First-principles data

Compound  Symmetry  Method  Remark  Result
MnSbF7  C2/m  r²SCAN+rVV10  -  net magnetic moment per formula unit 0.00 μB
Co4CuPd  P4/mmm  PBE  another spin order may be lower  magnetic moment 7.98 μB per formula unit
Hf2KSbSe6  P-31m  r²SCAN  -  total magnetic moment per formula unit 0.00 μB
W5O2N6  P6_3/mmc  HSE06  -  net magnetic moment 0.00 μB/formula unit
Na2BaMg(PO4)2  P-3  r²SCAN  -  net moment per formula unit 0.00 μB
Pd2PtH2  I-4m2  PBEsol  -  total magnetic moment per formula unit 0.00 μB
Ga6CuRh3  P3m1  r²SCAN  -  net moment 0.00 μB/formula unit
Al2FeLa3O9  P4/mmm  PBEsol  doubtful; another spin order may be lower  net magnetic moment per formula unit 2.49 μB
Ni2Ru2CoRh  Cm  HSE06  doubtful: the run may have ended in a false, metastable or unconverged electronic or spin state; another spin order may be lower  magnetic moment 6.66 μB/formula unit
LaCoSi  P4/nmm  PBEsol  -  net magnetic moment 0.31 μB per formula unit
In8CoGd2  P4/mmm  PBE+U  -  magnetic moment 0.00 μB/formula unit
BaBi2O6  P-31m  r²SCAN  -  net magnetic moment 0.00 μB per formula unit
half-Heusler BiPtDy  -  LDA+U  other calculations of this phase find no net moment  total magnetic moment 4.92 μB/formula unit
Sn2Cu7S8  Pm  r²SCAN  -  magnetic moment per formula unit 0.00 μB
Cu5S4  R3m  r²SCAN+rVV10  -  magnetic moment 0.00 μB per formula unit
KB2O3F  P321  r²SCAN  -  magnetic moment 0.00 μB/formula unit